orthorhombic Mg2Au3Zn3 [No. 38] by r²SCAN => unit-cell volume (Z = 2) 266.8 Å³
VWS2Se2 [P-3m1] by r2SCAN+D3(BJ) => unit cell volume 227.7 Å³, number of formula units Z 2
trigonal Mo3Co2NiSi3 [No. 156] by BEEF-vdW => unit cell volume 130.3 Å³, number of atoms in the cell 9
monoclinic Yb2AlTaO6 [No. 14] by HSE06 => unit cell volume (20 atoms) 225.2 Å³, volume per atom 11.26 Å³